At the r²SCAN+rVV10 and r²SCAN level, BaAu2SnSe4 (I222) (remark: signs depend on the cell's orientation) shows a piezoelectric stress coefficient e14 of -0.07 C/m², a piezoelectric stress coefficient e25 of 0.08 C/m² and a piezoelectric stress coefficient e36 of -0.02 C/m².
According to r2SCAN, CdGaAsS (R3m) (remark: signs depend on the cell's orientation) has a piezoelectric stress coefficient e15 of 0.03 C/m², a piezoelectric stress coefficient e22 of 0.00 C/m², a piezoelectric stress coefficient e31 of 0.05 C/m² and a piezoelectric stress coefficient e33 of -0.13 C/m².
At the r²SCAN and HSE06 level, Y3GeO7 (C2221) (remark: signs depend on the cell's orientation) shows a piezoelectric stress coefficient e14 of 0.11 C/m², a piezoelectric stress coefficient e25 of -0.12 C/m² and a piezoelectric stress coefficient e36 of -0.17 C/m².
At the r2SCAN level, Ca4Al2Si2O11 (C2) (remark: signs depend on the cell's orientation) shows a piezoelectric stress coefficient e34 of -0.03 C/m² and a piezoelectric stress coefficient e36 of -0.07 C/m².
According to r2SCAN, ZnMo2O7 (P21) (remark: signs depend on the cell's orientation) has a piezoelectric stress coefficient e14 of 0.19 C/m², a piezoelectric stress coefficient e16 of 0.00 C/m², a piezoelectric stress coefficient e21 of -0.33 C/m², a piezoelectric stress coefficient e22 of -0.18 C/m², a piezoelectric stress coefficient e23 of -0.34 C/m² and a piezoelectric stress coefficient e25 of 0.02 C/m².
According to r²SCAN+U and HSE06, MgNiPdF6 (P42nm) (remark: signs depend on the cell's orientation) has a piezoelectric stress coefficient e15 of 0.00 C/m², a piezoelectric stress coefficient e31 of -0.02 C/m² and a piezoelectric stress coefficient e33 of 0.02 C/m².
At the r2SCAN level, BaTi2O5 (C2) (remark: signs depend on the cell's orientation) shows a piezoelectric stress coefficient e14 of -0.14 C/m², a piezoelectric stress coefficient e16 of -0.09 C/m², a piezoelectric stress coefficient e21 of -0.15 C/m², a piezoelectric stress coefficient e22 of -1.65 C/m², a piezoelectric stress coefficient e23 of -0.16 C/m² and a piezoelectric stress coefficient e25 of -0.02 C/m².
At the r2SCAN level, monoclinic Cu2SiS3 (remark: signs depend on the cell's orientation) shows a piezoelectric stress coefficient e31 of -0.12 C/m², a piezoelectric stress coefficient e32 of -0.11 C/m², a piezoelectric stress coefficient e33 of -0.20 C/m² and a piezoelectric stress coefficient e35 of -0.01 C/m².
At the r²SCAN+rVV10 and r²SCAN level, Ag2GeTe3 (Cmc21) (remark: signs depend on the cell's orientation) shows a piezoelectric stress coefficient e15 of -0.01 C/m², a piezoelectric stress coefficient e24 of 0.01 C/m², a piezoelectric stress coefficient e31 of 0.01 C/m², a piezoelectric stress coefficient e32 of -0.20 C/m² and a piezoelectric stress coefficient e33 of -0.16 C/m².
According to r2SCAN, SrLa2ZrO6 (R3) (remark: signs depend on the cell's orientation) has a piezoelectric stress coefficient e11 of -0.27 C/m², a piezoelectric stress coefficient e14 of -0.02 C/m², a piezoelectric stress coefficient e15 of -0.37 C/m², a piezoelectric stress coefficient e22 of -0.10 C/m², a piezoelectric stress coefficient e31 of -0.60 C/m² and a piezoelectric stress coefficient e33 of -1.21 C/m².
According to r2SCAN, NaSi2O4(OH)·H2O (Fdd2) (remark: signs depend on the cell's orientation) has a piezoelectric stress coefficient e15 of 0.05 C/m², a piezoelectric stress coefficient e24 of -0.05 C/m², a piezoelectric stress coefficient e31 of -0.09 C/m², a piezoelectric stress coefficient e32 of -0.05 C/m² and a piezoelectric stress coefficient e33 of -0.23 C/m².
According to r2SCAN, Ca2BiVO6 (Cmc21) (remark: signs depend on the cell's orientation) has a piezoelectric stress coefficient e15 of 0.02 C/m², a piezoelectric stress coefficient e24 of -0.10 C/m², a piezoelectric stress coefficient e31 of 0.11 C/m², a piezoelectric stress coefficient e32 of 0.49 C/m² and a piezoelectric stress coefficient e33 of 0.00 C/m².
According to r2SCAN, CdZnS2 (Pna21) (remark: signs depend on the cell's orientation) has a piezoelectric stress coefficient e15 of 0.18 C/m², a piezoelectric stress coefficient e24 of 0.17 C/m², a piezoelectric stress coefficient e31 of 0.21 C/m², a piezoelectric stress coefficient e32 of 0.23 C/m² and a piezoelectric stress coefficient e33 of -0.35 C/m².
According to r²SCAN+U and HSE06, FeRhTeO6 (P42nm) (remark: signs depend on the cell's orientation) has a piezoelectric stress coefficient e15 of 0.34 C/m², a piezoelectric stress coefficient e31 of 0.34 C/m² and a piezoelectric stress coefficient e33 of -0.51 C/m².